{"compound": "Ge7Si9", "space_group": "Pm, No. 6", "system": "Al-on-Ge substitution (Al_Ge), site 1a at 0.63 0 0.63, in the growth that favours it most", "method": "r2SCAN with HSE06 band edges", "formation energy for EF in the middle of the band gap [eV]": 0.27}
{"compound": "Ga2MgGeN4", "space_group": "I-42m, No. 121", "system": "O-on-N substitution (O_N), in the growth that favours it most", "method": "r2SCAN with HSE06 band edges", "formation energy for EF in the middle of the band gap [eV]": 1.30}
{"compound": "InLiK2As2", "space_group": "Cmce, No. 64", "system": "K on the Li site (K_Li), in the growth that favours it most", "method": "r2SCAN+rVV10 with HSE06 band edges", "formation energy for EF in the middle of the band gap [eV]": 0.85}
{"compound": "Ga3Ru", "space_group": "P42/mnm, No. 136", "system": "B-on-Ga substitution (B_Ga), site 4c at 0 0.5 0, in the growth that favours it most", "method": "r2SCAN with HSE06 band edges", "formation energy for EF in the middle of the band gap [eV]": 1.49}
{"compound": "TiF4", "space_group": "Pnma, No. 62", "system": "missing F atom (v_F), site 4c at 0.3 0.25 0.42, in the growth that favours it most", "method": "r2SCAN+rVV10 with HSE06 band edges", "remark": "further charges may be stable", "formation energy for EF in the middle of the band gap [eV]": -1.02}
{"compound": "MgP2O6", "space_group": "C2/c", "system": "interstitial O, in the growth that favours it most", "method": "r2SCAN with HSE06 band edges", "formation energy for EF in the middle of the band gap [eV]": 2.27}
{"compound": "ZrCuKSe3", "space_group": "Cmcm, No. 63", "system": "Ba-on-K substitution (Ba_K), in the growth that favours it most", "method": "r2SCAN with HSE06 band edges", "formation energy for EF in the middle of the band gap [eV]": 0.03}
{"compound": "CaSiB2O6", "space_group": "R-3, No. 148", "system": "Ho-on-Ca substitution (Ho_Ca), in the growth that favours it most", "method": "r2SCAN with HSE06 band edges", "formation energy for EF in the middle of the band gap [eV]": 0.20}
{"compound": "Bi2Se2S", "space_group": "R3m", "system": "F on Se's site, site 3a at 0 0 0.39, in the growth that favours it most", "method": "r2SCAN+rVV10 with HSE06 band edges", "formation energy for EF in the middle of the band gap [eV]": 0.39}
{"compound": "IrRhHf2As2", "space_group": "Pm, No. 6", "system": "Te-on-As substitution (Te_As), site 1b at 0.12 0.5 0.88, in the growth that favours it most", "method": "r2SCAN with HSE06 band edges", "formation energy for EF in the middle of the band gap [eV]": 0.26}
{"compound": "half-Heusler TaCoSn", "space_group": "F-43m", "system": "interstitial H, in the growth that favours it most", "method": "r2SCAN with HSE06 band edges", "formation energy for EF in the middle of the band gap [eV]": 0.92}
{"compound": "Bi3B5O12", "space_group": "Pnma, No. 62", "system": "N-on-O substitution (N_O), site 4c at 0.28 0.25 0.55, in the growth that favours it most", "method": "r2SCAN+rVV10 with HSE06 band edges", "formation energy for EF in the middle of the band gap [eV]": 2.44}